* Li$_{3}$MgAu$_{2}$ (#12): r²SCAN magnetic moment 0.00 μB/formula unit
* HfMnSi (#139): r²SCAN magnetic moment 0.00 μB per formula unit
* LiNd$_{2}$S$_{3}$ (#12): r²SCAN (remark: 4f moments left out) total magnetic moment 0.00 μB per formula unit
* La6RuBr10 (P-1): r2SCAN+rVV10 total magnetic moment 0.00 μB per formula unit
* CoMn$_{2}$O$_{6}$ (#136): r²SCAN total magnetic moment 0.00 μB per formula unit
* ullmannite-type IrSbSe: r²SCAN magnetic moment per formula unit 0.00 μB
* MgPd$_{3}$Co$_{2}$ (#164): GGA-PBEsol (remark: another spin order may be lower) net moment 4.14 μB/formula unit
* Cs$_{2}$MoF$_{5}$ (#123): r²SCAN total magnetic moment 0.00 μB per formula unit
* ZrIrPt (#62): r²SCAN net moment per formula unit 0.00 μB
* Cs$_{2}$Pb$_{3}$ (#148): r2SCAN+rVV10 net magnetic moment 0.00 μB/formula unit
* MnRhP$_{4}$ (#10): LDA magnetic moment per formula unit 0.07 μB
* Zn$_{3}$O$_{2}$Se (#36): HSE06 magnetic moment 0.00 μB/formula unit
* Cs4CrO4 (C2/c): r²SCAN (remark: another spin order may be lower) magnetic moment per formula unit 2.00 μB
* EuAgBi (#186): vdW-DF-cx+U magnetic moment 7.01 μB/formula unit
* Sr$_{3}$HfMn$_{2}$O$_{9}$ (#123): GGA-PBE (remark: not the ground state) magnetic moment per formula unit 6.03 μB
* Y$_{2}$TiInN (#123): TM net magnetic moment 1.36 μB/formula unit
* CsKUBr$_{6}$ (#216): r²SCAN (remark: another spin order may be lower) total spin moment 2.00 μB/formula unit
* Pb$_{2}$Fe$_{2}$OS$_{2}$F$_{2}$ (#139): LDA (remark: another spin order may be lower) total spin moment per formula unit 7.23 μB
* YbZnSi (P63/mmc): r²SCAN net moment 0.00 μB/formula unit
* Rb$_{3}$PaPu$_{3}$Se$_{8}$ (#166): r2SCAN+rVV10 magnetic moment 16.00 μB/formula unit
* CuMnSb (#216): r2SCAN+rVV10 (remark: not the ground state) total spin moment 4.69 μB per formula unit
* CrCu$_{5}$ (#12): LDA total spin moment 0.00 μB per formula unit
* Ta$_{4}$MoC$_{4}$ (#156): r²SCAN magnetic moment per formula unit 0.00 μB
* CoPt (P63/mmc): r²SCAN net moment per formula unit 2.3 μB
* ScPtIn (#189): r²SCAN total spin moment 0.00 μB/formula unit
* CrNbO4 (I41md): GGA-PBE (remark: other calculations of this phase find no net moment) magnetic moment per formula unit 3.0 μB
* Ca2Ti3O8 (P2/m): r²SCAN magnetic moment 0.00 μB per formula unit
* Cs$_{2}$MnFeF$_{8}$ (#14): r²SCAN (remark: another spin order may be lower) magnetic moment 1.00 μB per formula unit
* Fe2WAl (Fm-3m): GGA-PBEsol magnetic moment 0.00 μB per formula unit
* ThCr2Si2-type LaCo2P2 (I4/mmm): r²SCAN (remark: other calculations of this phase find no net moment) magnetic moment 1.28 μB per formula unit
* PbFeO2 (P4/mmm): GGA-PBEsol (remark: another spin order may be lower) total magnetic moment 3.12 μB per formula unit
* NdPt$_{2}$Sn (#194): LDA (remark: 4f moments left out) magnetic moment per formula unit 0.00 μB